DFT results

According to DFT-r2SCAN, monoclinic Ti₃Zn₄Al₂ [#12] has a Vzz(Al) of 2.19 ×10²¹ V/m², an EFG asymmetry parameter η at the Al site of 0.06, a size of the Al NMR quadrupolar coupling CQ of 7.78 MHz and a maximum aluminum nuclear quadrupole resonance (NQR) frequency of 2.33 MHz.

At the DFT-r2SCAN level, hexagonal Y₃NiPt₂Sn₃ [#189] shows a Vzz(Y) of 4.47 ×10²¹ V/m², an EFG asymmetry parameter η at the Y site of 0.58, a Vzz(Ni) of 2.68 ×10²¹ V/m², an EFG asymmetry parameter η at the Ni site of 0.00, a size of the Ni NMR quadrupolar coupling CQ of 10.5 MHz and a maximum nickel nuclear quadrupole resonance (NQR) frequency of 5.26 MHz.

At the r2SCAN+rVV10 level, tetragonal Y₃Te₂S [#139] shows a Vzz(Te) of 10.3 ×10²¹ V/m², an EFG asymmetry parameter η at the Te site of 0.00, a Vzz(S) of -4.84 ×10²¹ V/m², an EFG asymmetry parameter η at the S site of 0.00, a size of the S NMR quadrupolar coupling CQ of 8.13 MHz and a maximum sulfur nuclear quadrupole resonance (NQR) frequency of 4.06 MHz.

According to r2SCAN+rVV10, tetragonal Sr₂InBi₅ [#139] has a Vzz(Sr) of -1.11 ×10²¹ V/m², an EFG asymmetry parameter η at the Sr site of 0.96, a size of the Sr NMR quadrupolar coupling CQ of 8.20 MHz, a maximum strontium nuclear quadrupole resonance (NQR) frequency of 1.26 MHz, a Vzz(In) of 4.34 ×10²¹ V/m² and an EFG asymmetry parameter η at the In site of 0.00.

According to r2SCAN+rVV10, Cs2RbAcBr6 [P21/c] has a Vzz(Cs) of -2.91 ×10²¹ V/m², an EFG asymmetry parameter η at the Cs site of 0.53, a size of the Cs NMR quadrupolar coupling CQ of 0.242 MHz, a maximum cesium nuclear quadrupole resonance (NQR) frequency of 0.050 MHz, a Vzz(Rb) of 1.73 ×10²¹ V/m² and an EFG asymmetry parameter η at the Rb site of 0.22.

According to DFT-r2SCAN, NaAgBe2F6 [C2/c] has a Vzz(Na) of 0.84 ×10²¹ V/m², an EFG asymmetry parameter η at the Na site of 0.01, a size of the Na NMR quadrupolar coupling CQ of 2.11 MHz, a maximum sodium nuclear quadrupole resonance (NQR) frequency of 1.05 MHz, a Vzz(Ag) of -5.94 ×10²¹ V/m² and an EFG asymmetry parameter η at the Ag site of 0.82.

According to DFT-r2SCAN, orthorhombic CoUS₃ [#62] has a Vzz(Co) of -2.86 ×10²¹ V/m², an EFG asymmetry parameter η at the Co site of 0.48, a size of the Co NMR quadrupolar coupling CQ of 29.0 MHz and a maximum cobalt nuclear quadrupole resonance (NQR) frequency of 6.07 MHz.

According to DFT-r2SCAN, monoclinic Ni₂VSe₄ [#12] has a Vzz(Ni) of -1.01 ×10²¹ V/m², an EFG asymmetry parameter η at the Ni site of 0.30, a size of the Ni NMR quadrupolar coupling CQ of 3.97 MHz, a maximum nickel nuclear quadrupole resonance (NQR) frequency of 2.01 MHz, a Vzz(V) of -4.13 ×10²¹ V/m² and an EFG asymmetry parameter η at the V site of 0.51.